First-principles data

Calculations on CB electrons in monoclinic AgAsSe$_{3}$F$_{6}$ (#12) with HSE06 with spin–orbit coupling yield a 600 K Seebeck coefficient when doped to 1e+18 carriers per cubic centimeter of -669 μV/K, a 600 K Seebeck coefficient when doped to 1e+19 carriers per cubic centimeter of -471 μV/K, a 600 K Seebeck coefficient when doped to 1e+20 carriers per cubic centimeter of -276 μV/K and a 600 K Seebeck coefficient when doped to 1e+21 carriers per cubic centimeter of -104 μV/K.
Calculations on Hf6PtAl2 (P-62m) with r2SCAN meta-GGA yield a reflectance dip wavelength of 610 nm and a reflectivity at the dip of 49 %.
Calculations on Au(001) on HfO2(001) (baddeleyite structure) with r²SCAN+rVV10 (remark: this method failed a lab check: a work of adhesion's change between two substrates) yield an ideal work of separation (W$_{sep}$) of 0.82 J/m², an effective work of adhesion min(W$_{sep}$, 2γ_metal) of 0.82 J/m² and a Young contact angle θ$_{Y}$ of 114 °.
Calculations on a SrF$_{2}$(111) [Fm$\bar{3}$m]/La$_{2}$O$_{2}$Se(0001) [P$\bar{3}$m1] junction with r²SCAN+rVV10 with HSE06 band edges yield a valence band offset of SrF$_{2}$ with respect to La$_{2}$O$_{2}$Se of -4.49 eV and a conduction band offset of SrF$_{2}$ with respect to La$_{2}$O$_{2}$Se of 1.32 eV.
Calculations on tetragonal Pb$_{2}$AlNbO$_{6}$ (#123) with r²SCAN+rVV10 yield a volume of 12.1 Å^3/atom.
Calculations on rhombohedral COSe (#160) (at the lattice parameters of COS) with HSE06+BSE yield a binding energy of the lowest zero-momentum exciton of 3.291 eV and an energy of the first bright exciton of 4.218 eV.
With r²SCAN+U, we obtain for BaLa3Ni2O8 (Amm2) (remark: has imaginary modes; without LO-TO splitting) a highest Γ-point phonon frequency of 639 cm-1.
With r2SCAN meta-GGA, we obtain for trigonal ordered Mg$_{0.25}$Cd$_{0.75}$Se$_{0.75}$Te$_{0.25}$ (#156) a volume of 29.8 Å^3/atom.
With MACE-MPA-0 (machine-learned potential), we obtain for monoclinic LiSe$_{8}$ (#8) (remark: doubtful: it relaxed to a cell whose proportions differ from the given one's by over 8%) a formation enthalpy of -0.09 eV/atom.
With r²SCAN+rVV10, we obtain for orthorhombic Sr$_{2}$CaTe$_{3}$ (#71) an elastic tensor component C$_{44}$ of 17.3 GPa, an elastic tensor component C$_{55}$ of 39.4 GPa and an elastic tensor component C$_{66}$ of 17.3 GPa.
Calculations on rhombohedral SrBiFeZrO$_{6}$ (#146) with B1WC (remark: not the ground state) yield a calculated E$_{g}$ of 2.89 eV.
With DFT (PBEsol), we obtain for orthorhombic Zr$_{4}$LiCu (#65) a minimum optical phonon frequency ω$_{min}$ at the Γ point (imaginary modes negative) of 108.5 cm-1.
Calculations on Ag substituting for Pt (4-fold site) in Ca2Pt3PdAl4 (P-4m2) (1 in 12) with SevenNet-0 (machine-learned potential) (remark: doubtful: it relaxed to a cell whose proportions differ from the given one's by over 8%) yield a ΔE$_{sub}$ of 1.49 eV.
With r²SCAN shifted to the HSE06 gap, we obtain for chalcopyrite cadmium silicon diarsenide (#122) a calculated absorption onset relative to the band gap of 0.26 eV, a lowest photon energy with direct absorption coefficient α$_{dir}$ ≥ 10 μm⁻¹ of 2.48 eV, an α at 589 nm (direct transitions only) of 3.7 per μm and an ideal solar conversion efficiency of a 0.5 micron thick PV cell without phonon-assisted absorption of 25.8 %.
Calculations on tetragonal SrLaRhO$_{4}$ (#107) with r2SCAN meta-GGA yield an optical dielectric constant (real part, 633 nm) of 7.9 and an optical dielectric constant (imaginary part, 633 nm) of 2.4.
With HSE06 hybrid DFT, we obtain for Sr3TiFe2O9 (P4/mmm) (+1.6% uniaxial strain along [110], other dimensions held) a calculated E$_{g}$ of 0.00 eV.
Calculations on CaLaFeSnO6 (Pc) with r²SCAN+U yield a modulus of rigidity of 81.4 GPa, a Young modulus of 211 GPa, a Poisson's ratio of 0.29, a crystallographic density D$_{x}$ of 6.01 g/cc, a bulk modulus of elasticity of 171 GPa and a universal anisotropy of 0.06.
With r²SCAN+rVV10, we obtain for C26H38N4O8P2 (P-1) a hull distance of 147 meV/atom, a cohesive energy of 4.72 eV/atom and a crystallographic density D$_{x}$ of 1.50 g/cc.
With r2SCAN meta-GGA, we obtain for tetragonal Zr$_{2}$Ag$_{3}$ (#129) an optical dielectric constant (real part, 633 nm) of -0.25 and an optical dielectric constant (imaginary part, 633 nm) of 22.
With BEEF-vdW, we obtain for LiScAu (Cmcm) a formation enthalpy of -0.53 eV/atom.
With r2SCAN meta-GGA, we obtain for tetragonal Mg$_{2}$WRh$_{5}$B$_{2}$ (#127) a principal component of the electric field gradient at the magnesium site of -0.23 ×10²¹ V/m², an asymmetry parameter η of the Mg EFG tensor of 0.67, a magnitude of the Mg quadrupole coupling constant of 1.13 MHz, a position of the highest-frequency peak in the magnesium NQR spectrum of 0.315 MHz, a principal component of the electric field gradient at the tungsten site of -22.5 ×10²¹ V/m² and an asymmetry parameter η of the W EFG tensor of 0.00.
Calculations on tetragonal Sc$_{4}$TiIn$_{5}$ (#123) with r2SCAN meta-GGA (remark: metallic, and in good metals electrons carry most of the heat) yield a K/μ of 1.56, a longitudinal sound velocity of 4.79 km s⁻¹, a transverse sound velocity of 2.82 km s⁻¹, an average speed of sound of 3.12 km s⁻¹, a Debye temperature of 334 K and a κ$_{min}$ of 0.75 W/mK.
Calculations on the ($\mathrm{Va_{N}}$–$\mathrm{B_{Si}}$) defect complex in beta-trisilicon tetranitride with HSE06 hybrid DFT yield a μ$_{spin}$(q = +2) of 0 μB and a μ$_{spin}$(q = 0) of 0 μB.
With r²SCAN with spin–orbit coupling, we obtain for monoclinic CuFeV$_{2}$O$_{7}$ (#5) an anisotropy energy E$_{ani}$ of 0.051 meV per magnetic atom.